Formula & Symmetry & Theory & Remark & Result \\
\hline
Heusler TiCo2Al & - & PBEsol & - & unit cell volume (16 atoms) 191.0 Å³ \\
Bi7PS12 & Pm & SevenNet-0+D3(BJ) (machine-learned potential) & - & unit cell volume 477.2 Å³; number of atoms in the cell 20 \\
hexagonal La3Ag2NiGa3 & P-62m, No. 189 & HSE06 & - & unit cell volume (9 atoms) 204.4 Å³ \\
tetragonal Sc2CuAgSn2 & P-4m2, No. 115 & r2SCAN & - & unit cell volume 127.6 Å³; number of formula units Z 1 \\
orthorhombic LiInS2 & Pnnm, No. 58 & r2SCAN+rVV10 & - & unit cell volume (8 atoms) 148.3 Å³ \\
Mg4RhPd2Ag & R-3m & SevenNet-0 (machine-learned potential) & - & unit cell volume (hexagonal axes, Z = 3) 396.1 Å³ \\
tetragonal Sn2SiPTe2 & P-4m2, No. 115 & r2SCAN+rVV10 & - & unit cell volume 149.1 Å³; number of atoms in the cell 6 \\
tetragonal NaBr2F & P4/mmm, No. 123 & PET-MAD-S 1.6 (machine-learned potential) & - & unit cell volume (4 atoms) 95.13 Å³ \\
monoclinic HfTi2CrC4 & C2/m, No. 12 & HSE06 & - & unit cell volume (Z = 2) 166.2 Å³ \\
monoclinic CaAlTaO5 & P2_1/c, No. 14 & r2SCAN & - & unit cell volume 402.9 Å³; number of formula units Z 4 \\
tetragonal YMnIr2Al & I-4m2, No. 119 & HSE06 & not the ground state & unit cell volume (10 atoms) 181.3 Å³ \\
Ni3Sn2Sb2 & C2/m & PBE & - & unit cell volume (14 atoms) 261.3 Å³; volume per atom 18.66 Å³ \\
tetragonal Pb2SnGe & P-4m2, No. 115 & MACE-MPA-0 (machine-learned potential) & - & unit cell volume 142.2 Å³; number of formula units Z 1 \\
tetragonal AgCu & P4/nmm, No. 129 & EAM (force field) & - & unit cell volume 115.2 Å³; number of atoms in the cell 8 \\
tetragonal Sr5CaMg2Ag4 & I4/mmm, No. 139 & rev-vdW-DF2 & - & unit cell volume 746.4 Å³; number of formula units Z 2; volume per atom 31.10 Å³ \\
orthorhombic NaDyTi2O6 & Imm2, No. 44 & r2SCAN+U & - & unit cell volume 220.8 Å³; number of formula units Z 2 \\
hexagonal Zr4O2SbS & P-6m2, No. 187 & HISS & - & unit cell volume 126.8 Å³; number of atoms in the cell 8 \\
LaIr2 & Fd-3m & r2SCAN & - & unit cell volume 458.0 Å³; number of formula units Z 8; volume per atom 19.08 Å³ \\
cubic BNbO4 & F-43m, No. 216 & AM05 & - & unit cell volume (24 atoms) 438.9 Å³; volume per atom 18.29 Å³ \\
In3Ga2PAs4 & Cm & PET-OMAD-S (machine-learned potential) & - & unit cell volume 507.2 Å³; number of formula units Z 2 \\
Pb2TeS & Imma & WC & - & unit cell volume 467.4 Å³; number of atoms in the cell 16 \\
hcp Mg & - & vdW-DF-C09 & - & unit cell volume 45.13 Å³; number of atoms in the cell 2 \\
trigonal In2GaAl3N6 & P31m, No. 157 & r2SCAN & - & unit cell volume 146.4 Å³; number of formula units Z 1; volume per atom 12.20 Å³ \\
orthorhombic SrCaAuN & Cmcm, No. 63 & PET-OMAD-S+D3(BJ) (machine-learned potential) & - & unit cell volume (Z = 4) 318.8 Å³ \\